Simulation summary

Task: estimate the PET-OMat-S (machine-learned potential) result for Nb3Co2Cu [P-3m1].
Answer: unit cell volume 87.48 Å³, number of atoms in the cell 6 and volume per atom 14.58 Å³

Task: estimate the r2SCAN+U result for FeO [P2_1/m, no. 11].
Answer: unit-cell volume 47.12 Å³ and number of formula units Z 2

Q: What does PET-MAD-S 1.6 (machine-learned potential) give for CaZn3SSe3 [P3m1, no. 156]?
A: The volume of the unit cell (8 atoms) is 196.4 Å³ and the volume per atom is 24.55 Å³.

Q: What does DFT (LDA) give for Si2SeS [C2] (remark: doubtful: it relaxed to a cell whose proportions differ from the given one's by over 8%)?
A: The unit cell volume is 185.5 Å³, the number of atoms in the cell is 8 and the volume per atom is 23.18 Å³.

Task: estimate the DFT (LDA) result for D024 HfPd3 [P6_3/mmc, no. 194].
Answer: unit-cell volume 241.1 Å³ and number of atoms in the cell 16

Q: What does DFT-r2SCAN give for NbAu2 [P6/mmm]?
A: The unit-cell volume (Z = 1) is 51.70 Å³.

Task: estimate the r2SCAN+rVV10 result for C8H24FeGe4N2S10 [I-4].
Answer: unit cell volume 1245 Å³ and number of atoms in the cell 98

Task: estimate the HSE12 result for AgCu2Sn4 [C2/m, no. 12].
Answer: cell volume V 297.1 Å³, number of atoms in the cell 14 and volume per atom 21.22 Å³

Q: What does DFT-PBEsol give for HfZrZnGa [I-4m2, no. 119]?
A: The unit cell volume is 141.5 Å³, the number of formula units Z is 2 and the volume per atom is 17.69 Å³.

Q: What does r2SCAN+rVV10 give for Mg9CdZn10O20 [Pm]?
A: The unit cell volume is 476.0 Å³, the number of atoms in the cell is 40 and the volume per atom is 11.90 Å³.

Q: What does DFT-r2SCAN give for Ac3GeN [Pm-3m, no. 221]?
A: The unit-cell volume is 144.9 Å³, the number of formula units Z is 1 and the volume per atom is 28.98 Å³.

Q: What does r2SCAN+U give for Li3Mo4O8 [C2, no. 5]?
A: The unit cell volume is 329.7 Å³, the number of formula units Z is 2 and the volume per atom is 10.99 Å³.

Q: What does DFT-PBEsol give for Hf3InB5 [P-6m2, no. 187]?
A: The conventional cell volume (Z = 2) is 213.1 Å³.

Q: What does DFT-r2SCAN give for Ga3Te2S [P-3m1, no. 164]?
A: The cell volume is 136.1 Å³ and the number of formula units Z is 1.

Q: What does Stillinger-Weber (force field) give for CdZn3S2Te2 [Cmm2]?
A: The unit cell volume is 405.1 Å³, the number of atoms in the cell is 16 and the volume per atom is 25.32 Å³.

Q: What does MACE-MPA-0 (machine-learned potential) give for Pd3In [Pm-3m, no. 221]?
A: The conventional cell volume (Z = 1) is 67.20 Å³.

Q: What does DFT-r2SCAN give for Fe13Ge3 [Pm-3m, no. 221]?
A: The volume of the conventional unit cell (16 atoms) is 192.0 Å³.

Q: What does DFT-PBEsol give for BaAuAs [P6_3/mmc, no. 194]?
A: The cell volume V (6 atoms) is 161.1 Å³.

Q: What does DFT-HSE06 give for Cd4As3P5 [P1, no. 1]?
A: The volume of the conventional unit cell is 299.6 Å³ and the number of formula units Z is 1.

Q: What does DFT-r2SCAN give for YbTaF7 [P21/m]?
A: The cell volume V is 217.1 Å³ and the number of atoms in the cell is 18.

Task: estimate the DFT-PBEsol result for ZrPdPtSi2 [I-4m2, no. 119].
Answer: unit cell volume 156.9 Å³ and number of atoms in the cell 10

Q: What does PET-OMAD-S+D3(BJ) (machine-learned potential) give for 4H-SnS2 [P6_3mc, no. 186]?
A: The unit cell volume (6 atoms) is 126.6 Å³.

Q: What does DFT-r2SCAN give for Cu2MnTi3Se8 [R-3m, no. 166]?
A: The cell volume V (hexagonal axes, 42 atoms) is 876.5 Å³.

Q: What does DFT-r2SCAN give for SbTe5 [P2/m, no. 10]?
A: The volume of the unit cell is 200.5 Å³ and the number of formula units Z is 1.

Q: What does DFT-PBEsol give for Ba2SrZr3O9 [P6_3/mmc, no. 194]?
A: The volume of the unit cell (30 atoms) is 449.7 Å³.

Q: What does PET-MAD-S 1.6 (machine-learned potential) give for Ga5AlN3As3 [Pm, no. 6]?
A: The cell volume is 196.2 Å³ and the number of atoms in the cell is 12.

Q: What does DFT-r2SCAN give for Ta3Zn [P4/mmm, no. 123]?
A: The cell volume V is 67.88 Å³, the number of atoms in the cell is 4 and the volume per atom is 16.97 Å³.

Task: estimate the r2SCAN+rVV10 result for Co4HfNbSi4 [Cmmm, no. 65].
Answer: conventional cell volume (Z = 2) 254.7 Å³

Q: What does rigid-ion Morse (force field) give for SrMg5O6 [C2/m, no. 12]?
A: The unit cell volume is 259.6 Å³, the number of formula units Z is 2 and the volume per atom is 10.81 Å³.

Task: estimate the MACE-MPA-0 (machine-learned potential) result for Mg2Mo4NiRh5 [I4/mmm, no. 139].
Answer: unit-cell volume (Z = 2) 356.0 Å³ and volume per atom 14.83 Å³

Task: estimate the DFT-HSE06 result for LaCu [P63/mmc].
Answer: volume of the unit cell (4 atoms) 104.3 Å³

Q: What does RPBE give for Bi2I4O13 [P212121] (remark: it relaxed far from the starting structure)?
A: The unit-cell volume is 1532 Å³ and the number of atoms in the cell is 76.